r2SCAN meta-GGA run on Ca2AgAu3Ga4 [#115] finished: average Ca Bader charge = 1.46 e, average Ag Bader charge = -0.39 e, average Au Bader charge = -1.22 e, average Ga Bader charge = 0.29 e
r2SCAN + spin-orbit coupling run on Sr4Mg3F14 [#189], conduction electrons finished: Seebeck coefficient (1e+18 cm⁻³ doping, 600 K) = -504 uV/K, Seebeck coefficient (1e+19 cm⁻³ doping, 600 K) = -308 uV/K, Seebeck coefficient (1e+20 cm⁻³ doping, 600 K) = -131 uV/K
r2SCAN meta-GGA run on bixbyite scandium oxide, oxygen divacancy (V_{O}–V_{O}) finished: ΔE relative to the closest pair (lowest found, q = +4, d = 4.2 Å) = 0.77 eV, ΔE relative to the closest pair (lowest found, q = +4, d = 4.34 Å) = 0.07 eV, ΔE relative to the closest pair (lowest found, q = +4, d = 4.48 Å) = -0.18 eV
PBEsol+DMFT run on molybdenum disilicide (MoSi2) [#63] finished: calculated VBM–CBM gap = 0.00 eV
PET-OMAD-S (machine-learned potential) run on Mg2LuAg [#216] finished: ΔHf = -0.13 eV/atom
r2SCAN+rVV10 run on Fr2CuI4 [#11] finished: E_hull = 11 meV per atom, ρ_calc = 5.50 g/cm³, energy of formation including the spin-orbit interaction = -1.065 eV/atom
r2SCAN meta-GGA run on LaIr4Zn [#187] finished: closest Ir–Zn contact distance = 2.61 Å, shortest Ir–Ir bond length = 2.62 Å, closest La–Zn contact distance = 3.10 Å
r2SCAN meta-GGA run on La2PdInO6 [#14], neutral In vacancy, In-rich growth conditions finished: formation energy = 2.45 eV
r2SCAN+rVV10 run on WMo2Te6 [P3m1] finished: EFG Vzz (W) = -19.8 ×10²¹ V/m², η of the EFG at W = 0.00
HSE06 hybrid DFT run on Tl2HgUCl6 [#1] finished: calculated minimum direct band gap = 2.97 eV
r2SCAN meta-GGA run on Ti2Ni3Si [P63/mmc] finished: average volume per atom = 12.4 Å^3/atom
HSE06 + spin-orbit coupling run on CaMgNiH4 [#198], positive charge carriers (holes) finished: Seebeck coefficient (1e+18 cm⁻³ doping, 300 K) = 728 uV/K, Seebeck coefficient (1e+19 cm⁻³ doping, 300 K) = 530 uV/K, Seebeck coefficient (1e+20 cm⁻³ doping, 300 K) = 332 uV/K, Seebeck coefficient (1e+21 cm⁻³ doping, 300 K) = 140 uV/K
GGA-PBEsol run on Pb2Sn2HgS5 [R3m] finished: ΔHf = -0.41 eV/atom
r2SCAN meta-GGA run on ordered Ba0.5Ca0.5MgSi [#164] finished: second-order elastic constant C11 = 101 GPa, second-order elastic constant C12 = 26.2 GPa, second-order elastic constant C13 = 23.9 GPa, second-order elastic constant C33 = 60.1 GPa, second-order elastic constant C44 = 33.8 GPa, second-order elastic constant C14 = 3.9 GPa
r2SCAN+rVV10 run on C2H12F6N2Si [Pnnm] finished: second-order elastic constant C44 = 4.5 GPa, second-order elastic constant C55 = 2.4 GPa, second-order elastic constant C66 = 8.0 GPa
r2SCAN meta-GGA run on Li5AuO4 [#12] finished: electron DOS mass mde = 1.7 m_e, NC (300 K) = 5.5e+19 per cm³, energy separation between the two lowest conduction bands = 2.57 eV, mh = 2.8 m_e, hole DOS mass mdh = 3.0 m_e, 300 K effective density of valence-band states NV = 1.3e+20 per cm³
r2SCAN meta-GGA run on Rb3Cd4F12 [#229] finished: absorptive part of the interband relative permittivity at 3 eV = 0.00, absorptive part of the interband relative permittivity at 5 eV = 0.00
r2SCAN meta-GGA run on Nd2Fe12P7 [#174] finished: CIELAB lightness L* = 76, a* coordinate in CIELAB color space = 0.00, CIELAB b* = 4, CIE 1976 a,b chroma = 4
r2SCAN meta-GGA run on potassium erbium double sulfate (KEr(SO4)2) [#14] finished: electron effective mass = 3.40 m_e
r2SCAN meta-GGA run on ZrSnO4 [#65] finished: elastic shear modulus = 98 GPa, E = 254 GPa
DD-RSH-CAM with spin-orbit coupling run on chalcopyrite BeSnAs2 finished: calculated DD-RSH-CAM minimum direct gap minus fundamental gap = 0.17 eV
HSE06 hybrid DFT run on NASICON-type PbTi4(PO4)6 finished: calculated minimum direct band gap = 4.55 eV, calculated band gap with SOC = 4.53 eV, calculated direct band gap with SOC = 4.55 eV
r2SCAN meta-GGA run on Mg3Al14O24 [#8], absolute temperature 600 K finished: Λ_median of heat-carrying phonons = 48 nm, median phonon group velocity (heat-carrying modes) = 5.9 km/s, median lifetime of heat-carrying phonons = 7.3 ps
r2SCAN + spin-orbit coupling run on griceite (lithium fluoride) finished: SO split-off energy = 0.064 eV, SOC-induced valence-band spin splitting = 0.00 meV, valence-band spin-splitting coefficient α = 0.00 eV Å, conduction-band spin splitting Δc = 0.00 meV, conduction-band spin-splitting coefficient α = 0.00 eV Å